Simulation summary

* cubic BaSrGe in F-43m: LC-ωPBE unit cell volume 478.0 Å³, number of formula units Z 4
* orthorhombic ordered In0.5Ga0.5As in Pmc2_1: DFT-PBEsol volume of the unit cell 202.6 Å³, number of atoms in the cell 8
* wurtzite gallium monoarsenide: DFT-r2SCAN cell volume V 90.99 Å³, number of atoms in the cell 4
* hexagonal ThAu2 in P6/mmm: AM05 volume of the unit cell 65.50 Å³, number of formula units Z 1, volume per atom 21.83 Å³
* tetragonal Cd3SnSe4 in I-42m: HSEsol volume of the conventional unit cell (Z = 2) 481.2 Å³
* Be6TeS5 in Cm: DFT-PBEsol unit cell volume 368.7 Å³, number of atoms in the cell 24
* tetragonal Ga4SnSb2S in I-42m: DFT-r2SCAN unit cell volume (Z = 2) 430.4 Å³
* Hg2Ba4CoCuO8 in I4/mmm: PET-OMat-S (machine-learned potential) cell volume V (32 atoms) 612.2 Å³